First-principles data

r2SCAN meta-GGA predicts that Pd3BaSb (Imma) has a ΔE_hull of 41 meV atom⁻¹, a cohesive energy of 4.08 eV per atom, a density of states at the Fermi level of 0.34 per eV per atom, a band-structure Sommerfeld coefficient γ_band of 4.00 mJ/(mol K²), a ρ of 7.99 g/cm³ and an E_form (SOC) of -0.694 eV per atom.
r2SCAN meta-GGA gives Ga3CuSr (Cmcm) a ΔE_hull of 5 meV atom⁻¹, a cohesive energy of 3.27 eV per atom, a density of states at the Fermi level of 0.34 per eV per atom, a band-structure Sommerfeld coefficient γ_band of 4.00 mJ/(mol K²) and a ρ of 6.10 g/cm³.
r2SCAN meta-GGA predicts that IrRuO4 (Cmmm) has an isochoric molar heat capacity at 50 K of 8.4 J/(mol K), an isochoric molar heat capacity at 100 K of 31.8 J/(mol K), an isochoric molar heat capacity at 200 K of 75.0 J/(mol K), an isochoric molar heat capacity at 298 K of 103.2 J/(mol K), an isochoric molar heat capacity at 600 K of 134.4 J/(mol K) and an isochoric molar heat capacity at 1000 K of 144.0 J/(mol K).
PBEsol+DMFT predicts that the (311) surface of L12 TiCo3 (Pm-3m) (4.3 Å film) has a Sommerfeld parameter γ of 48.32 mJ/(mol K²).
r2SCAN meta-GGA gives AuHf4C3 (P6_3/mmc) a ΔE_hull of 9 meV atom⁻¹, a cohesive energy of 7.42 eV per atom, a density of states at the Fermi level of 0.46 per eV per atom, a band-structure Sommerfeld coefficient γ_band of 8.64 mJ/(mol K²), a ρ of 13.6 g/cm³ and an E_form (SOC) of -0.965 eV per atom.
r2SCAN+rVV10 gives RuCl2F (Immm) a ΔE_hull of 28 meV atom⁻¹, a cohesive energy of 3.70 eV per atom, a density of states at the Fermi level of 0.49 per eV per atom, a band-structure Sommerfeld coefficient γ_band of 4.56 mJ/(mol K²) and a ρ of 4.19 g/cm³.
r2SCAN meta-GGA gives LaPd2Sn2 (P4/nmm) a ΔE_hull of 0.0 meV atom⁻¹, a cohesive energy of 4.59 eV per atom, a density of states at the Fermi level of 0.53 per eV per atom, a band-structure Sommerfeld coefficient γ_band of 6.25 mJ/(mol K²), a ρ of 8.59 g/cm³ and an E_form (SOC) of -0.860 eV per atom.
r2SCAN meta-GGA predicts that CaLaMgAl2Si3O12(OH) (P21/m) has a S_vib(50 K) of 13 J/(mol K), a S_vib(100 K) of 59 J/(mol K), a S_vib(200 K) of 187 J/(mol K), a S_vib(298 K) of 310 J/(mol K), a S_vib(600 K) of 603 J/(mol K) and a S_vib(1000 K) of 856 J/(mol K).
r2SCAN meta-GGA gives Al2Pd5Si (Pbam) a ΔE_hull of 30 meV atom⁻¹, a cohesive energy of 4.81 eV per atom, a density of states at the Fermi level of 0.35 per eV per atom, a band-structure Sommerfeld coefficient γ_band of 6.56 mJ/(mol K²) and a ρ of 8.97 g/cm³.
PBEsol+DMFT gives ordered Ta0.5Nb0.5W (Fm-3m) a Sommerfeld parameter γ of 3.300 mJ/(mol K²).
r2SCAN meta-GGA predicts that Ti3O (Cmmm) has a ΔE_hull of 0.0 meV atom⁻¹, a cohesive energy of 5.75 eV per atom, a density of states at the Fermi level of 0.51 per eV per atom, a band-structure Sommerfeld coefficient γ_band of 4.80 mJ/(mol K²) and a ρ of 4.96 g/cm³.
r2SCAN+rVV10 gives Sn5NaBr12 (C2/m) a ΔE_hull of 71 meV atom⁻¹, a cohesive energy of 2.87 eV per atom, a density of states at the Fermi level of 0.45 per eV per atom, a band-structure Sommerfeld coefficient γ_band of 18.9 mJ/(mol K²), a ρ of 4.45 g/cm³ and an E_form (SOC) of -0.850 eV per atom.
r2SCAN meta-GGA predicts that SrPdAsO6 (P312) has a ΔE_hull of 96 meV atom⁻¹, a cohesive energy of 4.32 eV per atom, a density of states at the Fermi level of 0.32 per eV per atom, a band-structure Sommerfeld coefficient γ_band of 6.84 mJ/(mol K²) and a ρ of 5.09 g/cm³.
r2SCAN meta-GGA gives Co3Ge2Si (P1) a ΔE_hull of 79 meV atom⁻¹, a cohesive energy of 4.58 eV per atom, a density of states at the Fermi level of 0.20 per eV per atom, a band-structure Sommerfeld coefficient γ_band of 2.82 mJ/(mol K²) and a ρ of 8.42 g/cm³.
DFT (PBEsol) predicts that VCr2 (I4/mmm) has a min. optical phonon freq. at Γ (imag. as negative) of 252.2 cm^-1, a direction-averaged CLTE at 300 K of 6.250 10⁻⁶/K, a linear thermal expansion coefficient perpendicular to the c axis at 300 K of 6.210 10⁻⁶/K, a CTE ∥ c at 300 K of 6.332 10⁻⁶/K, a heat-capacity-weighted average of the mode Grüneisen parameters at 300 K of 1.522 and a heat capacity at 300 K under constant pressure of 67.05 J/(mol K).
r2SCAN+U gives IrPtMnO6 (P-31c) a ΔE_hull of 127 meV atom⁻¹, a density of states at the Fermi level of 0.26 per eV per atom, a band-structure Sommerfeld coefficient γ_band of 5.49 mJ/(mol K²), a ρ of 8.99 g/cm³ and an E_form (SOC) of -1.100 eV per atom.
r2SCAN meta-GGA predicts that half-Heusler SnPtZr has a min. optical phonon freq. at Γ (imag. as negative) of 165.7 cm^-1, a direction-averaged CLTE at 300 K of 6.916 10⁻⁶/K, a heat-capacity-weighted average of the mode Grüneisen parameters at 300 K of 1.671, a heat capacity at 300 K under constant pressure of 72.12 J/(mol K) and a S_298.15 of 105.27 J/(mol K).
r2SCAN meta-GGA gives Sc8GeP3Te4 (R-3m) a ΔE_hull of 31 meV atom⁻¹, a cohesive energy of 4.94 eV per atom, a density of states at the Fermi level of 0.40 per eV per atom, a band-structure Sommerfeld coefficient γ_band of 15.2 mJ/(mol K²), a ρ of 4.83 g/cm³ and an E_form (SOC) of -1.477 eV per atom.
r2SCAN+U predicts that SrV2O5 (Pmmn) has an isochoric molar heat capacity at 50 K of 20.8 J/(mol K), an isochoric molar heat capacity at 100 K of 60.0 J/(mol K), an isochoric molar heat capacity at 200 K of 117.6 J/(mol K), an isochoric molar heat capacity at 298 K of 148.0 J/(mol K), an isochoric molar heat capacity at 600 K of 182.4 J/(mol K) and an isochoric molar heat capacity at 1000 K of 192.8 J/(mol K).
r2SCAN meta-GGA predicts that fcc nickel (Ni) has a S_vib(50 K) of 1.0 J/(mol K), a S_vib(100 K) of 6.1 J/(mol K), a S_vib(200 K) of 17.8 J/(mol K), a S_vib(298 K) of 26.5 J/(mol K), a S_vib(600 K) of 43.1 J/(mol K) and a S_vib(1000 K) of 55.7 J/(mol K). Experiment gives it a standard entropy of 30 J/(mol K) (298 K, Debye extrapolation below 15.05 K, heat capacity integration).
PET-OMAD-S (machine-learned potential) predicts that GaCu2Ag (P-6m2) has a min. optical phonon freq. at Γ (imag. as negative) of 69.24 cm^-1, a direction-averaged CLTE at 300 K of 19.78 10⁻⁶/K, a linear thermal expansion coefficient perpendicular to the c axis at 300 K of 16.02 10⁻⁶/K, a CTE ∥ c at 300 K of 27.32 10⁻⁶/K, a heat-capacity-weighted average of the mode Grüneisen parameters at 300 K of 2.463 and a heat capacity at 300 K under constant pressure of 100.24 J/(mol K).
harmonic phonons in HSE06 (as a correction to r2SCAN's) gives Pd3MgO6 (Cmmm) (element: Mg) an upper-to-lower edge frequency ratio of the lowest phonon band gap (HSE06, 1 if no gap) of 1, a zero-point vibrational energy calculated with HSE06 of 77.4 meV atom⁻¹, a vibrational contribution to the entropy at T = 298 K at the HSE06 level of 156 J/(mol K), a HSE06 harmonic constant-volume heat capacity C_V at 298 K of 177 J/(mol K), a Mg phonon band center from HSE06 of 234 cm^-1 and a Mg mean force constant ⟨F⟩ from HSE06 of 90 N/m.
r2SCAN+rVV10 gives BiInBa2As (P2_1/m) a ΔE_hull of 99 meV atom⁻¹, a cohesive energy of 3.50 eV per atom, a density of states at the Fermi level of 0.44 per eV per atom, a band-structure Sommerfeld coefficient γ_band of 5.25 mJ/(mol K²), a ρ of 5.81 g/cm³ and an E_form (SOC) of -0.958 eV per atom.
r2SCAN meta-GGA predicts that SnGa5Sr5 (P-6m2) has a ΔE_hull of 55 meV atom⁻¹, a cohesive energy of 2.97 eV per atom, a density of states at the Fermi level of 0.35 per eV per atom, a band-structure Sommerfeld coefficient γ_band of 8.9 mJ/(mol K²), a ρ of 4.96 g/cm³ and an E_form (SOC) of -0.570 eV per atom.